Computed values

We ran r²SCAN on intermetallic Fe2Co9Cu (space group P4/mmm) and found that its unit-cell volume (Z = 1) is 132.8 Å³ and its volume per atom is 11.07 Å³.

We ran PET-OMat-S (machine-learned potential) on SnTaO3 (tin tantalum oxide) (space group C2) and found that its unit cell volume is 347.1 Å³ and its number of formula units Z is 4.